Cd2SSe (Pmn21) was studied in revPBE, where its unit cell volume equals 232.8 Å³ and its number of atoms in the cell equals 8.
Within r2SCAN, H<sub>2</sub>IrLi<sub>2</sub> (I4/mmm, #139) is found to have a conventional cell volume (10 atoms) of 89.60 Å³.
PdZn<sub>3</sub> (Pm-3m, #221) was studied in r2SCAN, where its cell volume (Z = 1) equals 55.48 Å³.
Ni2In-type CaH<sub>2</sub> (P6<sub>3</sub>/mmc, #194) was studied in PET-OMat-S (machine-learned potential), where its unit-cell volume equals 67.48 Å³, its number of formula units Z equals 2 and its volume per atom equals 11.25 Å³.